CdBa2O3 (Immm)
functional: r2SCAN meta-GGA
minimum optical phonon frequency ω_min at the Γ point (imaginary modes negative): -137.5 cm^-1
average high-frequency dielectric constant: 4.475
long-wavelength index of refraction (isotropic average): 2.115

IGZO (Cmcm), Ga 2p core level, reference: gallium, in space group 64
functional: r2SCAN meta-GGA
core-level-to-VBM binding energy difference: 1115.68 eV
shift in binding energy: -0.72 eV
core-level binding energy shift due to initial-state effects: -2.76 eV
final-state relaxation component of ΔBE: 2.03 eV

WYN3 (P21/m)
functional: r2SCAN meta-GGA
band-gap shift per unit pressure: -49.5 meV/GPa
computed V(dE_g/dV): 4.75 eV
computed slope of the minimum direct gap vs. ln(V/V0): 4.86 eV
bulk modulus of elasticity: 95.9 GPa

B1 lanthanum monobismuthide, p-type transport
functional: r²SCAN + spin-orbit coupling
remark: The undoped crystal's own electrons and holes change the coefficient by 10 μV/K or more up to 10²⁰ per cm³ at 300 K, up to 10²⁰ at 600 K and up to 10²¹ at 900 K, and the second set's often at heavier doping and lower temperature too. Those values, of which some even have their sign reversed, hang on the overlap, and on giving electrons and holes the same relaxation time. r2SCAN can close a real gap. HSE06 gives these bands no gap
maximum PF/τ at room temperature: 7.5 ×10¹⁰ W/(m K² s)
maximum PF/τ at 600 K: 18 ×10¹⁰ W/(m K² s)
maximum PF/τ at 900 K: 26 ×10¹⁰ W/(m K² s)

SnTl3Ca4 (P4/mmm)
functional: r2SCAN meta-GGA
computed energy gap including spin-orbit interaction: 0.00 eV

CsNa3P4O12·4H2O (Imm2)
functional: r2SCAN meta-GGA
G: 18.3 GPa
modulus of elasticity in tension: 45.7 GPa
Poisson ratio (ν): 0.25
calculated density: 2.53 g/cm^3
bulk modulus of elasticity: 29.4 GPa
universal anisotropy index (5G_V/GR + KV/KR − 6): 0.35

AlIn3N4 (Cm), indium-site tin (SnIn), site 2a: 0.49 0 0.49
functional: r²SCAN with HSE06 band edges
remark: further charges may be stable; Its formation energy is below zero at every Fermi level, so either the crystal takes up this defect in bulk, or a competing phase that would limit it isn't listed
transition level ε(+1/0) measured from the VBM: 1.40 eV
donor ionization energy (+1/0): 0.01 eV

ZnScInSSe3 (P1)
functional: DFT-LDA
E_form: -0.9 eV/atom

AlInN2 (Pna21), indium-site magnesium (MgIn)
functional: DD-RSH-CAM
remark: further charges may be stable
acceptor ionization energy (0/-1): 0.96 eV
transition level ε(0/-1) measured down from the CBM: 2.23 eV

Ca2Al2Se3Te2 (P-3m1)
functional: PET-OMAD-S+D3(BJ) (machine-learned potential)
minimum optical phonon frequency ω_min at the Γ point (imaginary modes negative): 33.13 cm^-1

AuPdZrMg (F-43m)
functional: r2SCAN meta-GGA
second-order elastic constant C11: 162 GPa
second-order elastic constant C12: 114 GPa
second-order elastic constant C44: 37.4 GPa

Ag5Mg (F-43m)
functional: r2SCAN meta-GGA
atomic volume: 19 Å³/atom

Co2Fe3TiP6O24 (R3)
functional: r²SCAN+U
electron effective mass: 13.00 mₑ

Mo7W (Fm-3m)
functional: GGA-PBEsol
atomic volume: 16 Å³/atom

SnMgTe2 (R-3m), under an applied pressure of 2 GPa
functional: BLYP
density of states within about 0.2 eV of the Fermi energy: 0.025 states/eV per atom

TiNi3S4 (P-43m)
functional: r2SCAN meta-GGA
calculated density: 3.91 g/cm^3